DFT results

Calculations on InNiY (P$\bar{6}$2m, #189) with r2SCAN yield a volume of 20 Å³/atom.

Calculations on Hf$_2$PNSe (P$\bar{3}$m1, #164) with r2SCAN+rVV10 yield a volume of 18 Å³/atom.

Calculations on AgPd$_2$V (P4/mmm, #123) with vdW-DF-C09 yield a volume of 15 Å³/atom.

Calculations on CeCoSi3 (Fmm2) with HSE06 yield a volume of 16 Å³/atom.

With r2SCAN+D3(BJ), we obtain for Ti$_2$TaSe$_4$Te$_2$ (P3m1, #156) ((0001) plane strained biaxially by +1%) a volume of 25 Å³/atom.

Calculations on Ga2GeTe4 (C2/m) with MACE-MPA-0 (machine-learned potential) yield a volume of 30 Å³/atom.

With r2SCAN, we obtain for OsPbO$_4$ (Cmcm, #63) a volume of 13 Å³/atom.

With r2SCAN+U, we obtain for TcCe$_7$Br$_{12}$ (R$\bar{3}$, #148) a volume of 37 Å³/atom.